Simulation summary

1. CuAgLa2O2Te2 (P-4m2): r2SCAN meta-GGA vibrational entropy (50 K) 57.6 J/(mol K), vibrational entropy (100 K) 133.6 J/(mol K), vibrational entropy (200 K) 240.8 J/(mol K), vibrational entropy (298 K) 312.8 J/(mol K), vibrational entropy (600 K) 446.4 J/(mol K), vibrational entropy (1000 K) 547.2 J/(mol K)
2. PdRh3Mg4 (I4/mmm): r2SCAN meta-GGA energy above hull 0.0 meV/atom, cohesive energy 3.96 eV/atom, states at Fermi level 0.43 per eV per atom, unenhanced Sommerfeld coefficient 8.16 mJ/(mol K²), density 7.13 g/cm³